Calculated properties

DFT (r2SCAN) run on Ca1 Mn2 Sb2 (space group P-3m1) finished: unit cell volume = 132.0 Å³, number of atoms in the cell = 5
DFT (r2SCAN) run on ZrW2Si6 (space group C222) finished: unit cell volume = 257.3 Å³, number of formula units Z = 2, volume per atom = 14.30 Å³
DFT (r2SCAN) run on Ag1 As1 Ca1 (space group P63/mmc) finished: unit cell volume = 134.4 Å³, number of atoms in the cell = 6
DFT (r2SCAN) run on Cr1 Mg1 N2 (space group R-3m) finished: unit cell volume (hexagonal axes) = 110.3 Å³, number of atoms in the cell = 12